SbAsTe3 (C2/m) by r2SCAN with spin–orbit coupling (remark: The undoped crystal's own electrons and holes change the coefficient by 10 μV/K or more up to 10¹⁸ per cm³ at 300 K, up to 10¹⁹ at 600 K and up to 10²⁰ at 900 K, and the second set's often at heavier doping and lower temperature too. Those values, of which some even have their sign reversed, hang on the gap, and on giving electrons and holes the same relaxation time. r2SCAN usually makes a gap too narrow. HSE06 gives these bands a gap of 0.35 eV) -> undoped Seebeck coefficient (300 K) 38 μV/K, undoped Seebeck coefficient (600 K) -46 μV/K, undoped Seebeck coefficient (900 K) -64 μV/K